Computed values

## RbSiAsS4 in #11
r2SCAN+rVV10 shifted to the HSE06 gap results
refractive index at 589 nm (along c): 2.28
refractive index at 589 nm (perpendicular to the bc plane): 2.41
refractive index at 589 nm (along b): 2.46

## caesium arsenide (Cs3As) in #185
r2SCAN+rVV10 shifted to the HSE06 gap results
refractive index at 589 nm (across c): 2.60
refractive index at 589 nm (along c): 3.15

## uranyl oxide (UO3) in #19
r2SCAN shifted to the HSE06 gap results
refractive index at 589 nm (along a): 2.36
refractive index at 589 nm (along b): 2.44
refractive index at 589 nm (along c): 2.32

## C28H16Br4N4 in #2
r2SCAN+rVV10 shifted to the HSE06 gap results
refractive index at 589 nm (at 18° from b): 1.75
refractive index at 589 nm (at 34° from c): 2.29
refractive index at 589 nm (at 43° from a): 2.58